First-principles data

* Si1 Sn1 in P-3m1, uniaxial [11-20] strain of -1%: GFN1-xTB (tight binding) energy relative to the unstrained cell 0.454 meV/atom, uniaxial stress, positive in tension -0.592 GPa
* Ba3O2(O2) in C2/m: DFT-r2SCAN density 5.81 g/cm³, energy above competing phases 4 meV/atom, cohesive energy 4.96 eV/atom
* barium peroxide (110) [I4/mmm] on top of Ag2ZnSiO4(010) [Pc]: r²SCAN+rVV10 work of separation 0.932 J/m², shortest distance across 2.00 Å, interface dipole -1.86 eV
* sodium chloride in Immm, S at the Cl position, 1-in-16 doping, with +0.75% equibiaxial strain parallel to (110): PBE0@PBE calculated widest gap near the Fermi level 3.379 eV, calculated gap between filled and empty levels 2.591 eV, net spin moment of the cell 1 μB, largest spin moment on one atom 0.428 μB [experimental value: undoped NaCl (NaCl structure, Fm-3m): band gap = 8.5 eV (approximate value)]
* Mg2 Mn1 O6 Sb1 in P1: r²SCAN+U elastic constant (C24) 25.3 GPa, elastic constant (C25) -8.0 GPa, elastic constant (C26) 0.7 GPa, elastic constant (C34) 22.1 GPa, elastic constant (C35) -10.8 GPa, elastic constant (C36) 0.6 GPa
* Bi2 Sc1 Sr1 in R-3m: r²SCAN+rVV10 unscreened plasma energy of free electrons 3.27 eV, least unscreened plasma energy over polarisations 2.62 eV, lowest plasmon 13.22 eV, sunlight absorbed by an opaque piece 59 %, daylight through a 10 nm film 44 %, width of hyperbolic range 0.00 eV
* In2Nb3S6 in R32: r²SCAN+rVV10 mean Bader basin volume (In) 28.2 Å³, mean Bader basin volume (Nb) 13.1 Å³, mean Bader basin volume (S) 23.1 Å³
* γ-CuBr in F-43m: BEEF-vdW calculated least direct gap 0.53 eV [experimental value: band gap = 2.94 eV (cubic, 293 K)]
* orthorhombic scandium tungstate: DFT-r2SCAN density 4.43 g/cm³, energy above competing phases -8 meV/atom, cohesive energy 6.68 eV/atom [experimental value: density = 4.49 g/cm³]
* Al3 Ni5 in Cmmm: DFT-r2SCAN nearest neighbours (Ni–Al) 2.38 Å, nearest neighbours (Ni–Ni) 2.47 Å
* TiIr in Cmmm, +0.75% biaxial strain in the (001) plane: GAM lowest optical phonon at the zone centre (negative if imaginary) 90.92 cm⁻¹
* As1 Hf4 N2 S1 in P-6m2: DFT-r2SCAN formation energy -1.53 eV per atom
* 2H-tantalum disulfide in P63/mmc, uniaxial [11-20] strain of +3%: HSE06+D3(BJ) lowest optical phonon at the zone centre (negative if imaginary) 33.27 cm⁻¹
* C4H3BrN2 in P21/c, at 1 GPa: HSE06+D3(BJ) (remark: doubtful) hole mass (harmonic mean over directions) 2.694 m_e
* Pd1 Sb1 U1 in P63/mmc: DFT-r2SCAN formation energy -0.74 eV per atom
* Bi3 O7 W1 in C2: r²SCAN+U hole mass (along b) 2.9 m_e, hole mass (at 9° from [10−1]) 5.7 m_e, hole mass (at 10° from [101]) 7.7 m_e